Simulation summary

## ScInAlN3 [#156]
LAK results
unit cell volume: 65.90 Å³
number of atoms in the cell: 6
volume per atom: 10.98 Å³